Computed values

Task: estimate the DFT-HSE06 result for CrCo3 (#221).
Answer: magnetic moment per formula unit 5.47 μB

Task: estimate the DFT-HSE06 result for B2 ScCo.
Answer: magnetic moment per formula unit 0.00 μB

Task: estimate the PBE+U result for Gd2PtAl6Si4 (#166).
Answer: magnetic moment per formula unit 14.27 μB

Q: What does DFT-r2SCAN give for Ti2V2AlC2N (#194)?
A: The magnetic moment per formula unit is 0.00 μB.

Task: estimate the DFT-r2SCAN result for Fe3Ge2Si (#191).
Answer: magnetic moment per formula unit 0.00 μB

Task: estimate the DFT-r2SCAN result for Co5RhPt2 (I4mm).
Answer: magnetic moment per formula unit 11.89 μB

Task: estimate the LDA (VWN) result for EuHg (#221) (remark: other calculations of this phase find no net moment).
Answer: magnetic moment per formula unit 6.99 μB

Q: What does DFT-r2SCAN give for UIn5 (#65)?
A: The magnetic moment per formula unit is 0.00 μB.